DFT results

crystal, space group, functional, result
Mo₂VO₆, P4₂/mnm, r2SCAN, formation energy -2.3 eV per atom
Ta(110) on ZrO2(110) (polar orthorhombic hafnia structure), -, r2SCAN+rVV10 with HSE06 band edges, electron barrier 1.35 eV